First-principles data

When Mg2ZnSeS2 (#36) (absolute temperature 300 K) is calculated with r²SCAN, the phononic part of the thermal conductivity is 11 W/mK, the isotopically pure κph is 12 W/mK, the κph with boundary scattering for 100 nm grains is 5.5 W/mK, the lattice component of thermal diffusivity is 7.0 mm²/s, the volumetric heat capacity at constant volume is 1.64 MJ/(m³ K) and the heat-capacity-weighted anharmonic phonon linewidth as a percentage of frequency is 0.99. When the (131) surface plane of calcium scandium oxide (CaSc4O6) (#12) is calculated with r²SCAN, the surface energy is 1.03 J m⁻². When bismuth scandium telluride (BiScTe3) (#13) is calculated with r²SCAN+rVV10, the net magnetic moment μ is 0.00 Bohr magnetons per atom. We ran HSE on the (001) surface plane of potassium ruthenium chloride (K2RuCl6) (#12) (terminated by KCl2 over Cl, from the bulk band edges) and found that its surface ionization energy is 6.88 eV. When zirconium rhodium silicide (Zr4RhSi4) (#12) is calculated with r²SCAN, the net magnetic moment μ is 0.00 Bohr magnetons per atom. We ran r²SCAN+rVV10 on AgAsP2Se6 (R-3) and found that its energy per unit area required to peel a layer from the bulk is 16.4 meV Å⁻², its E_exf is 59 meV per atom, its exfoliation energy E_exf referenced to a more stable stacking sequence is 16.9 meV Å⁻², its monolayer ionization potential is 5.68 eV and its 1L electron affinity is 3.97 eV. When Cu2AlGeTe4 (#121) is calculated with r²SCAN+rVV10, the electric field gradient (EFG) Vzz at copper nuclei is -0.57 ×10²¹ V/m², the Cu quadrupolar asymmetry parameter ηQ is 0.00, the Cu quadrupolar coupling constant CQ (absolute value) is 3.03 MHz, the Cu NQR frequency ν_NQR (highest line) is 1.52 MHz, the electric field gradient (EFG) Vzz at aluminum nuclei is -0.56 ×10²¹ V/m² and the Al quadrupolar asymmetry parameter ηQ is 0.00. We ran r²SCAN on full-Heusler Rh2HfIn and found that its L* is 69, its CIE 1976 a* coordinate is 9, its b* coordinate in CIELAB colour space is -5 and its chroma C* is 10. We ran r²SCAN on La2Co3IrP4 (P-4m2) and found that its net magnetic moment μ is 0.00 Bohr magnetons per atom. When KNaPt(CN)4·3H2O (#9) is calculated with r²SCAN + spin-orbit coupling, the hole-band spin splitting is 1 meV and the CB spin splitting is 0.00 meV. When Ca3YAs3 (P213) is calculated with r²SCAN, the upper limit of the phonon spectrum is 248 cm^-1, the zone-center wavenumber νLO of the highest longitudinal mode is 246 cm^-1, the first moment of the normalized phonon density of states is 153 cm^-1, the equivalent Debye temperature for the first phonon frequency moment is 294 K, the maximum phonon gap width Δω_max is 0 cm^-1 and the zero-point vibrational energy is 28.5 meV per atom. When the Hf-Fe-Ni-Al compound HfFeNiAl (#216) is calculated with r²SCAN, the 11 component of the elastic stiffness tensor in Voigt notation is 254 GPa, the 12 component of the elastic stiffness tensor in Voigt notation is 108 GPa and the 44 component of the elastic stiffness tensor in Voigt notation is 95.9 GPa. When the Ti-V-Ru compound TiV2Ru (#216) (pressurized to 9 GPa) is calculated with r²SCAN, the lowest zone-centre optic mode frequency (negative when imaginary) is 235.8 cm^-1. When MnSb4O6Cl2 (#19) is calculated with r²SCAN+U, the effective density of states in the valence band at 300 K is 3.3e+20 per cm³, the energy separation to the next valence band of the same spin is 0.00 eV and the separation of the valence-band edges of the two spin channels is 0.07 eV. We ran r²SCAN on the V-Pd-Au compound VPd5Au6 (#65) and found that its formation energy from the elements is -0.14 eV/atom. When Y3ScTe4 (Cmmm) is calculated with r²SCAN+rVV10, the bulk modulus B0 is 68 GPa.